r²SCAN+rVV10, harmonic gives Pt3Te8 in R-3 a lowest phonon frequency at cell-doubling wave vectors from r2SCAN (negative values denote imaginary modes) of 37 cm^-1, a highest zone-centre mode frequency from r²SCAN, neglecting LO–TO splitting of 164 cm^-1, a minimum optical phonon frequency at q = 0 (r2SCAN, imaginary given as negative) of 52 cm^-1, a ⟨ω_ph⟩ (r2SCAN) of 105 cm^-1, a vibrational zero-point energy at the r²SCAN level of 19.5 meV/atom and an upper-to-lower edge frequency ratio of the lowest phonon band gap (r2SCAN, 1 if no gap) of 1.